- orthorhombic TiWSi₄ in Cmmm: MACE-MPA-0 (machine-learned potential) conventional cell volume 161.2 Å³, number of atoms in the cell 12
- hexagonal Ca₃STe₂ in P6₃/mmc: r²SCAN+SOC conventional cell volume 352.4 Å³, number of atoms in the cell 12
- monoclinic CoCu in C2/m: EAM (force field) conventional cell volume 183.7 Å³, number of atoms in the cell 16
- rhombohedral BaAl₂HfO₆ in R32: PBEsol conventional cell volume (hexagonal axes, 30 atoms) 323.9 Å³
- tetragonal CaAl₂Te₄ in I422: r2SCAN conventional cell volume (Z = 2) 449.6 Å³, volume per atom 32.11 Å³
- rhombohedral Sn₂BiF in R3̄m: r²SCAN+rVV10 conventional cell volume (hexagonal axes, 12 atoms) 287.3 Å³, volume per atom 23.94 Å³
- orthorhombic AsNO in I2₁2₁2₁: PBEsol+D3 conventional cell volume 171.4 Å³, number of atoms in the cell 12
- hexagonal GdTh₂B₆C₃ in P6/mmm: r2SCAN conventional cell volume 143.9 Å³, number of formula units Z 1
- cubic Sr₃CaF₈ in Pm3̄m: r2SCAN conventional cell volume 185.8 Å³, number of formula units Z 1, volume per atom 15.48 Å³
- double perovskite Ba2FeMoO6 in Fm-3m: r2SCAN conventional cell volume (40 atoms) 525.3 Å³
- monoclinic Mg₃Pb₃S₄Se₂ in Cm: WC conventional cell volume 553.9 Å³, number of formula units Z 2
- WCl6 in P-31m: r²SCAN+D3(BJ) conventional cell volume 177.6 Å³, number of atoms in the cell 7
- orthorhombic CoRuPt₂Ni₆Al₆ in Imm2: HSE06 conventional cell volume (Z = 2) 389.7 Å³
- cubic Zr₃GaC in Pm3̄m: PET-OMat-S (machine-learned potential) conventional cell volume 91.66 Å³, number of formula units Z 1
- monoclinic C₁₇H₁₇N₃O₂ in Pc: r²SCAN+rVV10 conventional cell volume 698.9 Å³, number of atoms in the cell 78
- NiAs-type chromium antimonide: PBEsol conventional cell volume (4 atoms) 79.51 Å³
- Ba2AuAs in Fm-3m: WC conventional cell volume (Z = 4) 478.9 Å³
- hexagonal Ba₂Ag₆AlGa₃ in P6̄m2: HSE06 conventional cell volume (12 atoms) 269.7 Å³
- InGaAsSb in Pmm2: PBE+D3 conventional cell volume 117.5 Å³, number of atoms in the cell 4
- rhombohedral GeZrO₃ in R3m: r²SCAN-L conventional cell volume (hexagonal axes, 15 atoms) 216.1 Å³
- stannite Cu2HgGeTe4 in I-42m: r2SCAN conventional cell volume (16 atoms) 458.1 Å³
- monoclinic scandium tantalate in C2/c: MACE-MPA-0 (machine-learned potential) conventional cell volume (Z = 4) 272.8 Å³
- monoclinic Y₄AlS₆ in C2: r2SCAN conventional cell volume (Z = 2) 487.4 Å³
- SrCa2PbSe4 in P4/mmm: r2SCAN conventional cell volume (8 atoms) 226.7 Å³